First-principles data

Within r2SCAN, CdSiP2 (I-42d) is found to have a unit cell volume of 339.8 Å³ and a number of formula units Z of 4.
Within rev-vdW-DF2, Pt3MoS8 (C2/m) is found to have a unit-cell volume of 443.1 Å³ and a number of atoms in the cell of 24.
Within r2SCAN, MoZn5Al8 (I-4m2) is found to have a cell volume of 453.6 Å³ and a number of atoms in the cell of 28.
HfY2CaSe6 (C2/m) was studied in r2SCAN, where its unit cell volume (Z = 2) equals 575.2 Å³.
ZnKRbO2 (I4mm) was studied in SevenNet-l3i5 (machine-learned potential), where its unit cell volume (10 atoms) equals 228.8 Å³.
Within LAK, SrNa4P2 (R-3m) is found to have a unit cell volume (hexagonal axes) of 492.9 Å³ and a number of formula units Z of 3.
AuHgSBr (Pnma) was studied in r2SCAN+rVV10, where its cell volume (16 atoms) equals 457.6 Å³ and its volume per atom equals 28.60 Å³.
BiLu2Te (R-3m) was studied in MS-PBEl, where its volume of the unit cell (hexagonal axes, 12 atoms) equals 336.5 Å³.
Within r2SCAN, La6O8(O2) (C2/m) is found to have a cell volume V of 2571 Å³, a number of atoms in the cell of 160 and a volume per atom of 16.07 Å³.
ZnIn2GeN4 (I-42m) was studied in r2SCANh, where its volume of the conventional unit cell equals 212.3 Å³, its number of formula units Z equals 2 and its volume per atom equals 13.27 Å³.
Within r2SCAN, NpPbNa2S4 (P2/m) is found to have a cell volume V (Z = 1) of 194.0 Å³.
Within r2SCAN+U, W7HfO24 (P-1) is found to have a unit cell volume (Z = 2) of 903.0 Å³ and a volume per atom of 14.11 Å³.
ZrSeS (Cm) was studied in r2SCAN+D3(BJ), where its cell volume V (24 atoms) equals 590.0 Å³.
AlCsSe2 (Ama2) was studied in rev-vdW-DF2, where its cell volume V equals 617.7 Å³, its number of formula units Z equals 4 and its volume per atom equals 38.60 Å³.
CoRhHfSc (F-43m) was studied in r2SCAN, where its cell volume V equals 263.1 Å³, its number of formula units Z equals 4 and its volume per atom equals 16.45 Å³.
cubic lead titanium oxide (Pm-3m) was studied in r2SCAN, where its unit cell volume (Z = 1) equals 60.62 Å³.
Within optB88-vdW, ZnB12O24H10 (P2_1/c) is found to have a unit cell volume (Z = 2) of 838.5 Å³.
monoclinic KClO3 (P21/m) was studied in HSEsol, where its unit cell volume (10 atoms) equals 170.5 Å³.
Within r2SCAN, Cu2KCl4F (P-1) is found to have a unit-cell volume of 378.6 Å³ and a number of formula units Z of 2.
Within PET-MAD-S 1.6 (machine-learned potential), AuAg3Ca4P4 (Imm2) is found to have a volume of the unit cell of 500.4 Å³ and a number of atoms in the cell of 24.
Within PBEsol, In2Sc6CN (Fm-3m) is found to have a unit cell volume of 708.2 Å³ and a number of atoms in the cell of 40.
Within r2SCAN, NbTi2C3 (P-3m1) is found to have a cell volume V (6 atoms) of 63.12 Å³.
Within rVV10, Ag2TeI6 (R-3) is found to have a unit-cell volume (hexagonal axes, Z = 3) of 971.3 Å³ and a volume per atom of 35.98 Å³.
AuTe2Cl (Cmcm) was studied in r2SCAN, where its cell volume V equals 438.6 Å³, its number of formula units Z equals 4 and its volume per atom equals 27.41 Å³.